Computed values

| Crystal | Symmetry | Functional | Result |
|---|---|---|---|
| Na2CdSiSe4 | I-42m, no. 121 | HSE06 | unit cell volume 450.2 Å³; number of formula units Z 2; volume per atom 28.14 Å³ |
| 2H-germanium | - | PBEsol | unit cell volume (4 atoms) 91.11 Å³ |
| zinc-blende beryllium polonide | - | r2SCAN | unit cell volume (8 atoms) 202.3 Å³ |
| InSbS | Pm, no. 6 | rev-vdW-DF2 | unit cell volume (Z = 2) 184.2 Å³ |